DFT results

Crystal, Space group, Functional, Result
Pb3Sn2SeTe4, R-3m, DFT-HSE06, volume per atom 32.5 Å3/atom
zirconium diselenide (ZrSe2), "P63mc, #186", r2SCAN+D3(BJ), bulk modulus K 34 GPa
TlPF6, R-3, DFT-r2SCAN, basal-plane hole effective mass 7.0 mₑ; c-axis hole effective mass 1.7 mₑ
(112) Fe2RuGe7 surface, "I4/mmm, #139", DFT-r2SCAN, specific surface energy 1.05 J/m2